Calculated properties

Calculations on the NaF (001) (rock salt structure)–K (110) interface with r²SCAN+rVV10 with HSE06 band edges yield an electron barrier of 1.64 eV.

With PBEsol+DMFT at 600 K, we obtain for YGeRuO₆ in P312 (double counting: following, bands: pbesol, kelvin: 600) a magnetic ions' share of the states at the poorer edge of the gap by DMFT, taken as 0 if there is no gap or a wide band sets it of 51 %.

Calculations on ZrMoN in P4/nmm with r²SCAN yield a superconducting temperature at other mu star (0.10) of 2.9 K and a superconducting temperature at other mu star (0.16) of 0.75 K.

Calculations on intermetallic Sc₂Au₃Al₅ in Cmc2₁ with r²SCAN yield a states at Fermi level with spin-orbit coupling of 0.28 per eV per atom.

With r²SCAN, we obtain for Sc₂ZrN₃ (scandium zirconium nitride) in P3̄m1 a calculated band gap of 0.00 eV.

With r²SCAN+rVV10, we obtain for CdPdH₂F₈ in C2/m a hole mass (along a) of 3.1 m_e and a hole mass (along b) of 3.9 m_e.

Calculations on intermetallic SrAuIn₃ in I4mm with r²SCAN yield a resistivity at 300 K (a) of 15 μΩ cm and a resistivity at 300 K (c) of 17 μΩ cm.

With r²SCAN+rVV10, we obtain for BaIn₂Se₂S₂ in Cccm a field gradient Vzz (Ba) of 4.90 ×10²¹ V/m², a field gradient's asymmetry (Ba) of 0.29, a quadrupole coupling size (Ba) of 27.9 MHz, a highest NQR line (Ba) of 14.2 MHz, a field gradient Vzz (In) of -7.91 ×10²¹ V/m² and a field gradient's asymmetry (In) of 0.34.